DFT results

We ran vdW-DF on BiLi₂S₄Y (C2/m, monoclinic) and found that its cell volume V is 354.9 Å³, its number of formula units Z is 2 and its volume per atom is 22.18 Å³.
When BiNiPd₆ (P4/mmm, tetragonal) is calculated with HSE03 (remark: doubtful), the unit cell volume (Z = 1) is 126.3 Å³ and the volume per atom is 15.79 Å³.
We ran HSE06 hybrid DFT on Ge₂MoTi₃ (P2/m, monoclinic) and found that its unit cell volume (Z = 1) is 92.00 Å³ and its volume per atom is 15.33 Å³.
We ran r2SCAN+SOC on CaSiZn (C2/m, monoclinic) and found that its unit cell volume (12 atoms) is 235.4 Å³ and its volume per atom is 19.61 Å³.
When Pd3CuIn (C2/c) is calculated with HSE06 hybrid DFT, the volume of the unit cell is 307.6 Å³ and the number of atoms in the cell is 20.
We ran CHGNet 0.3.0+D3(BJ) (machine-learned potential) on GaN₃Y₂ (P3m1, trigonal) and found that its volume of the conventional unit cell (Z = 1) is 96.48 Å³ and its volume per atom is 16.08 Å³.
When GeSi₃TaZr₃ (Pm, monoclinic) is calculated with PET-MAD-S 1.6 (machine-learned potential), the unit cell volume is 137.5 Å³, the number of atoms in the cell is 8 and the volume per atom is 17.19 Å³.
We ran GGA-PBEsol on Ba₅Sb₄ (Cmce, orthorhombic) and found that its volume of the conventional unit cell (Z = 4) is 1420 Å³ and its volume per atom is 39.45 Å³.
When MgNSSc (P4/mmm, tetragonal) is calculated with PET-OMat-S+D3(BJ) (machine-learned potential), the volume of the unit cell is 56.26 Å³ and the number of atoms in the cell is 4.
When Ta2Zn3Ge (P63/mmc) is calculated with r2SCAN meta-GGA, the cell volume V (Z = 2) is 176.2 Å³.
When Cu2Sc2O5 (Pna21) is calculated with r2SCAN meta-GGA, the volume of the unit cell is 403.6 Å³, the number of formula units Z is 4 and the volume per atom is 11.21 Å³.
When AlIn₂N₃ (P3̄m1, trigonal) is calculated with GGA-PBE, the unit cell volume (Z = 1) is 68.94 Å³ and the volume per atom is 11.49 Å³.
When CsNbO₄Rb₂ (I4̄2m, tetragonal) is calculated with SevenNet-0 (machine-learned potential), the cell volume (Z = 2) is 411.8 Å³.
When Cs₂NaO₄V (P2₁/m, monoclinic) is calculated with r2SCAN+rVV10, the volume of the conventional unit cell (16 atoms) is 301.8 Å³.
We ran vdW-DF3-opt2 on hexagonal rhenium diboride and found that its unit cell volume (6 atoms) is 54.60 Å³.
We ran r2SCAN meta-GGA on Pb6GeO8 (P63mc) and found that its unit-cell volume (Z = 2) is 631.8 Å³ and its volume per atom is 21.06 Å³.